{"formula": "C15b HfNi5", "xc": "r2SCAN meta-GGA", "isochoric heat capacity (50 K) [J/(mol K)]": 36.6, "isochoric heat capacity (100 K) [J/(mol K)]": 87.6, "isochoric heat capacity (200 K) [J/(mol K)]": 126.6, "isochoric heat capacity (298 K) [J/(mol K)]": 138.6, "isochoric heat capacity (600 K) [J/(mol K)]": 146.4, "isochoric heat capacity (1000 K) [J/(mol K)]": 148.8}
{"formula": "AgMnSnSe4", "sg": "Imma", "xc": "r2SCAN meta-GGA", "isochoric heat capacity (50 K) [J/(mol K)]": 71.4, "isochoric heat capacity (100 K) [J/(mol K)]": 128.8, "isochoric heat capacity (200 K) [J/(mol K)]": 160.3, "isochoric heat capacity (298 K) [J/(mol K)]": 168.0, "isochoric heat capacity (600 K) [J/(mol K)]": 172.9, "isochoric heat capacity (1000 K) [J/(mol K)]": 174.3}
{"formula": "BaLaSe2", "sg": "R-3m", "xc": "r²SCAN+rVV10", "energy above hull [meV/atom]": 28, "cohesive energy [eV/atom]": 5.27, "states at Fermi level [per eV per atom]": 0.44, "unenhanced Sommerfeld coefficient [mJ/(mol K²)]": 4.12, "density [g/cm³]": 5.74}
{"formula": "MgRuGa2", "sg": "#63", "xc": "r2SCAN meta-GGA", "energy above hull [meV/atom]": 72, "cohesive energy [eV/atom]": 3.72, "states at Fermi level [per eV per atom]": 0.28, "unenhanced Sommerfeld coefficient [mJ/(mol K²)]": 2.64, "density [g/cm³]": 6.81}
{"formula": "Ba2OTe", "sg": "P4/nmm", "xc": "r2SCAN meta-GGA", "entropy at 298.15 K [J/(mol K)]": 169.76}
{"formula": "ordered Mg0.5Zn0.5Ag", "sg": "#225", "xc": "r2SCAN meta-GGA", "vibrational entropy (50 K) [J/(mol K)]": 13.2, "vibrational entropy (100 K) [J/(mol K)]": 33.8, "vibrational entropy (200 K) [J/(mol K)]": 62.6, "vibrational entropy (298 K) [J/(mol K)]": 81.4, "vibrational entropy (600 K) [J/(mol K)]": 115.4, "vibrational entropy (1000 K) [J/(mol K)]": 140.8}
{"formula": "Ba10(O2)(PO4)6", "sg": "#147", "xc": "a learned potential, harmonic, on a structure that the potential relaxed and DFT didn't", "ratio of the lowest phonon gap's upper edge to its lower (1 if there is no gap) by a learned potential": 1.42, "zero-point energy by a learned potential [meV per atom]": 75.2, "vibrational entropy at 298 K by a learned potential [J/(mol K)]": 979}
{"formula": "Li2ScHfN3", "sg": "P21/m", "xc": "r²SCAN, harmonic", "ratio of the lowest phonon gap's upper edge to its lower (1 if there is no gap) by r2SCAN": 1, "zero-point energy by r2SCAN [meV per atom]": 76.3, "vibrational entropy at 298 K by r2SCAN [J/(mol K)]": 105.0}